TiNbGe₄ (F222); MACE-MPA-0 (machine-learned potential); lowest optical phonon at the zone centre (negative if imaginary) 102.3 cm⁻¹